First-principles data

Formula & Space group & Functional & Result \\
\hline
intermetallic YRh$_2$Al$_2$ & P4/nmm & DFT-r2SCAN & bare Drude plasma energy 4.24 eV; minimum unscreened ħω_p over polarizations 3.61 eV; lowest plasmon energy 15.98 eV; −ε$_1$/ε$_2$ at 633 nm 0.18; total solar absorptance of an opaque surface 38 %; visible light transmission (VLT) through a 10 nm film 26 % \\
manganese cobalt germanide (MnCoGe) & P$\bar{6}$2m & DFT-r2SCAN & bare Drude plasma energy 3.22 eV; minimum unscreened ħω_p over polarizations 3.01 eV; lowest plasmon energy 18.93 eV; total solar absorptance of an opaque surface 46 %; visible light transmission (VLT) through a 10 nm film 18 %; bandwidth of hyperbolic dispersion 0.00 eV \\